DFT results

compound  space group  theory  result
SnSb2Se2Te2  I-4m2  PET-OMat-S (machine-learned potential)  cell volume V 429.0 Å³; number of atoms in the cell 14; volume per atom 30.64 Å³
Fe<sub>2</sub>O<sub>3</sub> (diiron trioxide)  P3m1, No. 156  r2SCAN+U  cell volume V 444.0 Å³; number of atoms in the cell 40; volume per atom 11.10 Å³
Nb<sub>8</sub>Mo<sub>7</sub>SbO<sub>32</sub>  Fmmm, No. 69  r2SCAN+U  cell volume V 2321 Å³; number of formula units Z 4
SrTeSe<sub>2</sub>  P4mm, No. 99  LDA  cell volume V (Z = 1) 108.9 Å³
rhodochrosite (MnCO3)  R-3c  AM05  cell volume V (hexagonal axes) 304.5 Å³; number of atoms in the cell 30
SiGe<sub>7</sub>  P3m1, No. 156  PBEsol  cell volume V 179.1 Å³; number of formula units Z 1
Cs<sub>3</sub>FeSe<sub>2</sub>I<sub>2</sub>  Immm, No. 71  r2SCAN+rVV10  cell volume V 1392 Å³; number of atoms in the cell 32
K<sub>2</sub>FeO<sub>4</sub> (dipotassium ferrate)  Pnma, No. 62  r2SCAN  cell volume V (28 atoms) 454.4 Å³